[r2SCAN] SrCu2(SeO3)2Cl2 in No. 4: cell volume V (26 atoms) = 416.3 Å³
[PBEsol] CaPd6Pb in No. 225: unit cell volume = 525.8 Å³, number of formula units Z = 4
[LDA] Sc4SnC2Se in No. 187: cell volume (Z = 1) = 131.9 Å³, volume per atom = 16.48 Å³
[r2SCAN] pyrochlore Pt2In2O7: unit cell volume = 997.9 Å³, number of atoms in the cell = 88
[PBEsol] Ti2Mo2GeSi in No. 99: unit-cell volume = 92.38 Å³, number of formula units Z = 1, volume per atom = 15.40 Å³
[r2SCAN] Ba2Ca2SnSbF in Cmcm: unit cell volume (28 atoms) = 889.6 Å³, volume per atom = 31.77 Å³
[r2SCAN] ScCo in Cmcm: unit cell volume = 131.2 Å³, number of atoms in the cell = 8
[RPBE+U] tetragonal PbTiO3 in P4mm (remark: doubtful: it relaxed to a cell whose proportions differ from the given one's by over 8%): unit-cell volume (5 atoms) = 75.67 Å³, volume per atom = 15.13 Å³
[optB88-vdW] TaW2MoSe8 in No. 25: unit cell volume (Z = 1) = 262.0 Å³
[r2SCAN] ZrNiPt2 in No. 63: cell volume = 487.4 Å³, number of formula units Z = 8, volume per atom = 15.23 Å³
[PBEsol] AgCoSe2 in C2/m: volume of the conventional unit cell (Z = 2) = 154.4 Å³
[SevenNet-l3i5 (machine-learned potential)] MgZnSnO4 in No. 74: unit cell volume (28 atoms) = 332.0 Å³
[vdW-DF2] AgGaTe2 in I-42d: unit cell volume = 570.2 Å³, number of atoms in the cell = 16, volume per atom = 35.64 Å³
[r²SCAN+rVV10] PaHfTc2 in Fm-3m: unit cell volume = 296.2 Å³, number of atoms in the cell = 16
[PBE] RuSi2 in No. 225: cell volume = 184.2 Å³, number of formula units Z = 4
[PBE] rhombohedral KNbO3: volume of the conventional unit cell (hexagonal axes, Z = 3) = 201.1 Å³, volume per atom = 13.41 Å³
[r2SCAN] Ag3PSe4 in No. 215: unit cell volume = 201.7 Å³, number of formula units Z = 1, volume per atom = 25.22 Å³
[r²SCAN+rVV10] NiAuSn2Bi4 in No. 12: cell volume V (Z = 20) = 4386 Å³, volume per atom = 27.41 Å³
[PBEsol] KTlIn2ICl3 in Pm: unit-cell volume = 246.8 Å³, number of formula units Z = 1
[r2SCAN] EuOs4Si4 in No. 139: unit cell volume (18 atoms) = 272.9 Å³
[SOGGA] Zr2Ti2GeSi in No. 99: conventional cell volume = 103.7 Å³, number of atoms in the cell = 6, volume per atom = 17.28 Å³
[PBEsol] TeSe5 in No. 5: cell volume (Z = 2) = 302.0 Å³
[r²SCAN+U+rVV10] TlCoFe2Cl8 in No. 2: cell volume (12 atoms) = 307.2 Å³
[r²SCAN+rVV10] In3Al2P4N in No. 160: unit cell volume (hexagonal axes) = 637.5 Å³, number of atoms in the cell = 30, volume per atom = 21.25 Å³